Calculated properties

According to DFT (LDA), AuPtZrHf (P4mm, No. 99) has a volume of the unit cell of 72.68 Å³ and a number of formula units Z of 1.
According to HSE06+D3, Na9H4F5 (Immm, No. 71) has a volume of the unit cell (36 atoms) of 434.9 Å³ and a volume per atom of 12.08 Å³.
According to DFT-PBE, GeZr2O6 (I4/mmm, No. 139) has a volume of the unit cell of 192.7 Å³ and a number of formula units Z of 2.
At the rVV10 level, PtCoSe4 (P1, No. 1) shows a volume of the unit cell of 484.1 Å³ and a number of formula units Z of 4.
According to DFT-r2SCAN, CsOsP2O8 (P-3, No. 147) has a volume of the unit cell (Z = 1) of 188.4 Å³ and a volume per atom of 15.70 Å³.
At the DFT-r2SCAN level, Zn3Hg2S3Se2 (R3m, No. 160) shows a volume of the unit cell (hexagonal axes, 30 atoms) of 695.4 Å³ and a volume per atom of 23.18 Å³.
At the SevenNet-l3i5 (machine-learned potential) level, zirconium silicate (Cmmm, No. 65) shows a volume of the unit cell (Z = 2) of 127.9 Å³.
According to DFT-PBEsol, Ni6PtCu3Co4 (P1, No. 1) has a volume of the unit cell of 153.6 Å³, a number of atoms in the cell of 14 and a volume per atom of 10.97 Å³.
At the r2SCAN+rVV10 level, CsFe2TeSe2 (Cmcm) shows a volume of the unit cell of 698.6 Å³, a number of atoms in the cell of 24 and a volume per atom of 29.11 Å³.
At the DFT-PBE level, B1 tin carbide shows a volume of the unit cell (8 atoms) of 111.0 Å³.
According to optB88-vdW, YSI (R-3m, No. 166) has a volume of the unit cell (hexagonal axes) of 562.9 Å³ and a number of formula units Z of 6.
At the PET-MAD-S 1.6 (machine-learned potential) level, PbMg (Pmma, No. 51) (remark: doubtful) shows a volume of the unit cell of 102.4 Å³ and a number of formula units Z of 2.
At the DFT-r2SCAN level, CaTi6O12 (C2/m) shows a volume of the unit cell (38 atoms) of 454.1 Å³.
According to SevenNet-0 (machine-learned potential), PbAuF5 (P-1) (remark: doubtful: it relaxed to a cell whose proportions differ from the given one's by over 8%) has a volume of the unit cell (Z = 1) of 160.8 Å³.
At the DFT-PBEsol level, TiRuO4 (Cmmm) shows a volume of the unit cell of 125.3 Å³, a number of atoms in the cell of 12 and a volume per atom of 10.45 Å³.
According to DFT-r2SCAN, ZnKP (P-6m2, No. 187) has a volume of the unit cell of 72.78 Å³ and a number of formula units Z of 1.